DFT results

r2SCAN predicts that La4CeN5 in I4 has a color coordinate L* of 58, a CIELAB red-green coordinate a* of -4, a CIELAB yellow-blue coordinate b* of -2 and a metric chroma C*ab of 4. r2SCAN predicts that tetragonal Ba2YPd4Sn3 in #115 has a color coordinate L* of 74, a CIELAB red-green coordinate a* of -1, a CIELAB yellow-blue coordinate b* of 6 and a metric chroma C*ab of 6. r2SCAN predicts that tetragonal Mg2RhPt in #123 has a color coordinate L* of 86, a CIELAB red-green coordinate a* of -2, a CIELAB yellow-blue coordinate b* of 9 and a metric chroma C*ab of 9. r2SCAN gives tetragonal V2MnCo9 in #123 a color coordinate L* of 83, a CIELAB red-green coordinate a* of 2, a CIELAB yellow-blue coordinate b* of 0.00 and a metric chroma C*ab of 2. r2SCAN gives orthorhombic Sr2NiSn6 in #38 a color coordinate L* of 79, a CIELAB red-green coordinate a* of -1, a CIELAB yellow-blue coordinate b* of 4 and a metric chroma C*ab of 4. r2SCAN predicts that monoclinic LiAu2Zn2 in #12 has a color coordinate L* of 87, a CIELAB red-green coordinate a* of 4, a CIELAB yellow-blue coordinate b* of 1 and a metric chroma C*ab of 4. r2SCAN gives monoclinic Sc3Co2Si4 in #12 a color coordinate L* of 75, a CIELAB red-green coordinate a* of -2, a CIELAB yellow-blue coordinate b* of 5 and a metric chroma C*ab of 5. r2SCAN predicts that NbN in P-62m has a color coordinate L* of 73, a CIELAB red-green coordinate a* of -1, a CIELAB yellow-blue coordinate b* of 1 and a metric chroma C*ab of 2. r2SCAN+rVV10 gives rhombohedral Mn2Te2Se in #166 a color coordinate L* of 68, a CIELAB red-green coordinate a* of 3, a CIELAB yellow-blue coordinate b* of 9 and a metric chroma C*ab of 9. r2SCAN+rVV10 gives hexagonal La3Au2Sb3 in #194 a color coordinate L* of 73, a CIELAB red-green coordinate a* of 3, a CIELAB yellow-blue coordinate b* of 1 and a metric chroma C*ab of 4. r2SCAN gives tetragonal SrRu2B2 in #139 a color coordinate L* of 67, a CIELAB red-green coordinate a* of -3, a CIELAB yellow-blue coordinate b* of 2 and a metric chroma C*ab of 3. r2SCAN gives tetragonal Rh9Ir2Pd in #123 a color coordinate L* of 92, a CIELAB red-green coordinate a* of 0.00, a CIELAB yellow-blue coordinate b* of 3 and a metric chroma C*ab of 3. r2SCAN predicts that tetragonal Zr4RhPd in #124 has a color coordinate L* of 82, a CIELAB red-green coordinate a* of -1, a CIELAB yellow-blue coordinate b* of 6 and a metric chroma C*ab of 6. r2SCAN gives tetragonal SrCuGaGe2 in #119 a color coordinate L* of 79, a CIELAB red-green coordinate a* of -4, a CIELAB yellow-blue coordinate b* of 0.00 and a metric chroma C*ab of 4. r2SCAN predicts that Y2RuIrGa4 in Amm2 has a color coordinate L* of 77, a CIELAB red-green coordinate a* of -2, a CIELAB yellow-blue coordinate b* of 6 and a metric chroma C*ab of 6. r2SCAN predicts that cubic NbFe4Pd in #216 has a color coordinate L* of 82, a CIELAB red-green coordinate a* of -2, a CIELAB yellow-blue coordinate b* of 6 and a metric chroma C*ab of 6. r2SCAN predicts that rhombohedral RhPd in #166 has a color coordinate L* of 91, a CIELAB red-green coordinate a* of 0.00, a CIELAB yellow-blue coordinate b* of 3 and a metric chroma C*ab of 3. r2SCAN gives orthorhombic ZrV5Mo6 in #71 a color coordinate L* of 82, a CIELAB red-green coordinate a* of -1, a CIELAB yellow-blue coordinate b* of 3 and a metric chroma C*ab of 4. r2SCAN gives Mg2Pt4Al3 in Cmce a color coordinate L* of 83, a CIELAB red-green coordinate a* of 1, a CIELAB yellow-blue coordinate b* of 8 and a metric chroma C*ab of 8. r2SCAN gives SrMgIn3 in I-4m2 a color coordinate L* of 81, a CIELAB red-green coordinate a* of 1, a CIELAB yellow-blue coordinate b* of 1 and a metric chroma C*ab of 1. r2SCAN predicts that tetragonal SrPtIn5 in #123 has a color coordinate L* of 86, a CIELAB red-green coordinate a* of 2, a CIELAB yellow-blue coordinate b* of 4 and a metric chroma C*ab of 4. r2SCAN predicts that tetragonal RhAuZn2 in #123 has a color coordinate L* of 83, a CIELAB red-green coordinate a* of -1, a CIELAB yellow-blue coordinate b* of 11 and a metric chroma C*ab of 11. r2SCAN gives tetragonal VMnNi6 in #123 a color coordinate L* of 86, a CIELAB red-green coordinate a* of 1, a CIELAB yellow-blue coordinate b* of 0.00 and a metric chroma C*ab of 1. r2SCAN predicts that hexagonal CaRu3B2 in #191 has a color coordinate L* of 74, a CIELAB red-green coordinate a* of 1, a CIELAB yellow-blue coordinate b* of 11 and a metric chroma C*ab of 11.